DFT results

Ca3Al2P4 (space group C2/c), substitutional Mg impurity at the Al site (Mg_{Al}), in the growth environment that most promotes this defect by r2SCAN with HSE06 band edges -> defect formation energy at the valence band maximum (q = +1) 1.66 eV, defect formation energy at the valence band maximum (q = 0) 1.17 eV, defect formation energy at the valence band maximum (q = -1) 1.19 eV
Sr3TeS2 (space group Immm), Sr vacancy (V_{Sr}), 4i site, fractional coordinates 0, 0, 0.32, growth regime where this defect forms most readily by r2SCAN+rVV10 with HSE06 band edges (remark: further charges may be stable) -> defect formation energy at the valence band maximum (q = +4) 2.08 eV, defect formation energy at the valence band maximum (q = +3) 1.93 eV, defect formation energy at the valence band maximum (q = +2) 1.58 eV, defect formation energy at the valence band maximum (q = +1) 2.23 eV, defect formation energy at the valence band maximum (q = 0) 2.40 eV, defect formation energy at the valence band maximum (q = -1) 2.76 eV
C12H10CdN2O8 (space group P2/c), F on O's site, site 4g at 0.04 0.2 0.61, in equilibrium with the phases into which the crystal would decompose by r2SCAN+rVV10 with HSE06 band edges (remark: further charges may be stable) -> defect formation energy at the valence band maximum (q = +1) -1.02 eV
Cu3Ga3Te4Se2 (space group C2), Se vacancy (V_{Se}), under growth conditions most conducive to the defect, on the 2a site at (0, 0.25, 0) by r2SCAN+rVV10 with HSE06 band edges (remark: further charges may be stable) -> defect formation energy at the valence band maximum (q = 0) 1.89 eV, defect formation energy at the valence band maximum (q = -2) 3.58 eV